{"compound": "FeTa4W3", "space_group": "Pmmm", "system": "(011)-oriented surface, TaFe-terminated, with TaW beneath and, on the other side, TaW-terminated, with TaW and TaW beneath", "method": "r²SCAN", "γ_avg [J/m²]": 3.32, "mean tensile surface stress τ (in-plane average) [N/m]": 2.4}
{"compound": "CdMgP4Sn2", "space_group": "I-4", "system": "(101)-oriented surface, terminated by half a layer of P, with Cd, P and Sn beneath and, on the other side, terminated by half a layer of P, with Mg beneath", "method": "r²SCAN+rVV10", "γ_avg [J/m²]": 0.92, "onset of empty surface states below the bulk CB edge [eV]": 0.63, "mean tensile surface stress τ (in-plane average) [N/m]": 2.0}
{"compound": "Nb7Ni6", "space_group": "R-3m", "system": "(10-11) surface, ending in Nb over 2 Ni and, on the other side, ending in Nb over Ni", "method": "r²SCAN", "γ_avg [J/m²]": 2.59, "mean tensile surface stress τ (in-plane average) [N/m]": 3.3}
{"compound": "CeMgPt", "space_group": "P-62m", "system": "(10-11)-oriented surface, terminated by half a layer of Ce, with Mg beneath", "method": "r²SCAN", "γ_avg [J/m²]": 1.16, "mean tensile surface stress τ (in-plane average) [N/m]": 1.1}